According to DFT (r2SCAN), orthorhombic Sn$_9$In$_2$Sr$_3$ (space group Immm) has a volume-specific absorption cross-section σ$_{abs}$/V of a small sphere in H₂O (400–700 nm) of 11 μm²/μm³ and a volume-specific absorption cross-section σ$_{abs}$/V of a small sphere in H₂O (700–1350 nm) of 3.4 μm²/μm³.

At the r2SCAN+rVV10 with HSE06 band edges level, the Te self-interstitial in orthorhombic Cd$_4$TeSe$_3$ (space group Pmm2) (growth conditions giving the lowest defect formation energy) (remark: further charges may be stable) shows a formation energy in the +3 charge state with the Fermi level at the valence band maximum of 1.67 eV, a formation energy in the +2 charge state with the Fermi level at the valence band maximum of 1.09 eV, a formation energy in the +1 charge state with the Fermi level at the valence band maximum of 1.68 eV and a formation energy in the 0 charge state with the Fermi level at the valence band maximum of 2.09 eV.

According to DFT (r2SCAN), a triclinic V$_3$CuO$_8$(0 0 1) slab (space group P$\bar{1}$) (terminated by Cu over O, from the bulk band edges) has a CBM depth below vacuum of 5.52 eV.

According to DFT (r2SCAN), amorphous SiNbZrTiO$_x$ (Si:Nb:Zr:Ti = 58:30:7:5) (remark: a learned potential made the glass) has a low-frequency dielectric constant of 8.191.

According to DFT (r2SCAN), PbZr$_3$C$_2$ MAX phase has a mean atomic volume of 16.8 A^3/atom.

At the r2SCAN+rVV10 level, SrRuO$_3$(010) covered by orthorhombic SrZrO$_3$(010) (remark: it rests on a soft mode; this method missed its lab check) shows a film's out-of-plane static permittivity of 34.4.

According to r2SCAN shifted to the HSE06 gap, hexagonal Ba$_3$RhC$_3$N$_3$ (space group P6$_3$/m) has a theoretical excess of the optical onset over the energy gap of 0.90 eV, a direct absorption edge (α = 10 μm⁻¹) of 2.07 eV, a direct absorption coefficient at 589 nm of 14 per μm and a theoretical maximum power conversion efficiency of a 0.5 μm thick solar cell from direct absorption of 11.1 %.

According to r2SCAN+rVV10, Lu2Mo4Ga3C3 (space group Cmcm) (partner: Cu(111)) has a work of adhesion to Cu(111) (r2SCAN+rVV10) of 3.67 J m-2 and an adhesion-to-cohesion ratio for contact with copper (111) at the r²SCAN-rVV10 level of 0.99.

At the DFT (r2SCAN) level, orthorhombic MgYLa$_{14}$ (space group Amm2) shows an electric field gradient V$_{zz}$ at Y of -4.77 ×10²¹ V/m², an electric field gradient V$_{zz}$ at Mg of 0.20 ×10²¹ V/m², a Mg quadrupolar coupling magnitude of 0.986 MHz and a Mg NQR frequency ν$_{NQR}$ (highest line) of 0.296 MHz.

According to hybrid DFT (HSE06), orthorhombic HgRa$_2$F$_6$ (space group Immm) has a theoretical min. direct gap of 4.92 eV, a theoretical band gap including spin-orbit coupling of 4.74 eV and a theoretical E$_g$^dir (with SOC) of 4.75 eV.

At the DFT (r2SCAN) level, hexagonal HgPdGd (space group P$\bar{6}$2m) shows a total magnetic moment per atom of 2.49 μB/atom.

According to DFT (r2SCAN), Ag6MgF8 (space group R-3) has a second-order elastic constant C$_{15}$ of -4.5 GPa.

According to hybrid DFT (HSE06), a Ta-for-Si substitution in amorphous Si$_3$N$_4$ (site-to-site average) (remark: this method failed its lab check in oxides; a learned potential made the glass) has a charge-state transition level (+1/0) referenced to the VBM of 2.50 eV, a charge-state transition level (+1/0) under the CBM of 1.71 eV, a charge-state transition level (0/-1) referenced to the VBM of 2.35 eV, a charge-state transition level (0/-1) under the CBM of 1.86 eV, a charge-state transition level (+1/-1) referenced to the VBM of 2.43 eV and a charge-state transition level (+1/-1) under the CBM of 1.78 eV.

At the DFT (r2SCAN) level, tetragonal Pt$_4$CrSr$_2$Ge$_3$ (space group P$\bar{4}$m2) shows a Cr quadrupolar coupling magnitude of 2.04 MHz and a Cr NQR frequency ν$_{NQR}$ (highest line) of 1.02 MHz.

According to r2SCAN+rVV10, tetragonal ZnCuBr$_4$ (space group I$\bar{4}$) has a formation energy of -0.66 eV/atom.

According to r2SCAN+rVV10, CuAl$_2$(110) covered by Sr(10$\bar{1}$0) has a W$_{sep}$ of 1.74 J m-2, a shortest film–substrate distance of 3.02 Å and a Φ(Sr) − Φ(CuAl$_2$) of -1.75 eV.

According to r2SCAN+U, tetragonal CrAlNiO$_4$ (space group P4$_1$22) has a d$_{NN}$(Al–O) of 1.78 Å, a d$_{NN}$(Cr–O) of 1.98 Å and a d$_{NN}$(Ni–O) of 2.05 Å.

At the r2SCAN and r2SCAN+rVV10 level, orthorhombic InCl (indium(I) chloride) (space group Cmcm) shows an electronic part of the relative permittivity (ε$_{el}$) of 6.38, a refractive index n of 2.53, a birefringence Δn of 0.346, a sub-bandgap reflectance of 0.187, an electronic part of the polarisability (α$_{el}$) of 8.62 Å³ per formula unit and a highest polar LO phonon frequency of 205 cm-1.

According to DFT (r2SCAN), wurtzite cadmium sulphide (space group P6$_3$mc) has a G-modulus of 17 GPa and an elastic modulus of 46.5 GPa. In experiments on it, the shear modulus is 15 GPa (hexagonal, 293 K, polycrystal average from single-crystal data) and the Young's modulus is 42 GPa (hexagonal, 293 K, polycrystal average from single-crystal data).

At the DFT (r2SCAN) level, amorphous Fe89Ta11 (remark: a learned potential made the glass; some cells are partly ordered) shows an isochoric specific heat capacity from harmonic phonons at 500 K of 0.345 J/g·K and an isochoric specific heat capacity from harmonic phonons at 600 K of 0.348 J/g·K.

At the DFT-PBEsol level, YMn2Cu (space group R3m) (on the lattice of YMn2Zn) (remark: doubtful) shows a softest optical mode frequency at q = 0 (negative if unstable) of 118.3 cm-1.

At the r2SCAN+rVV10 level, amorphous In70Ge30 oxide (remark: a learned potential made the glass; this method failed its lab check; its conductivities tend to be low) shows an Allen-Feldman thermal conductivity at 300 K of 0.712 W/(m·K) and a thermal diffusivity coefficient at 300 K of 0.290 mm²/s.

According to DFT (r2SCAN), CaNi4Si6 (space group I-42m) has a position of the reflectivity dip of 660 nm and a reflectivity at the bottom of the spectral dip of 42 %.

According to DFT (r2SCAN), rhombohedral Ga$_3$CuSc$_4$ (space group R$\bar{3}$m) has a lightness (L*) of 78, a CIE 1976 a* coordinate of 1, a CIE b* of 3 and a CIE 1976 a,b chroma of 3.